Simulation summary

Within GW (G₀W₀@r2SCAN), linnaeite (cobalt(II,III) sulfide) is found to have a spectral weight of the quasiparticle peak at the VBM of 0.66 and a QP weight at the CBM of 0.67. Hf₇ZrO₁₆ in No. 119 was studied in GW (G₀W₀@r2SCAN), where its spectral weight of the quasiparticle peak at the VBM equals 0.78, its QP weight at the CBM equals 0.82 and its bandgap calculated with spin–orbit coupling (SOC) equals 6.68 eV. Within GW (G₀W₀@r2SCAN), hexagonal lanthanum sesquioxide is found to have a spectral weight of the quasiparticle peak at the VBM of 0.76 and a QP weight at the CBM of 0.82. kesterite copper zinc tin selenide in No. 82 was studied in GW (G₀W₀@HSE06), where its spectral weight of the quasiparticle peak at the VBM equals 0.73 and its QP weight at the CBM equals 0.78. Within GW (G₀W₀@r2SCAN), Cu2Ga2Te3S in C2 is found to have a spectral weight of the quasiparticle peak at the VBM of 0.73 and a QP weight at the CBM of 0.78. Ba2Ti6O13 in C2/m was studied in GW (G₀W₀@r2SCAN+U), where its spectral weight of the quasiparticle peak at the VBM equals 0.63 and its QP weight at the CBM equals 0.68. LiNbO3-type PbZnO₃ was studied in GW (G₀W₀@HSE06), where its spectral weight of the quasiparticle peak at the VBM equals 0.76 and its QP weight at the CBM equals 0.81. Within GW (G₀W₀@HSE06), Cu₂InGaTe₄ in No. 121 is found to have a spectral weight of the quasiparticle peak at the VBM of 0.76 and a QP weight at the CBM of 0.78.